Simulation summary

GGA-PBEsol gives ScTaN2O (Pmc21) a static dielectric constant ε_0 of 33.
As measured, SrSnO3 (perovskite, Pnma) has a static permittivity of 18 (ceramic, 293 K, at 1 MHz). r²SCAN gives strontium stannate (R-3c) a static dielectric constant ε_0 of 21.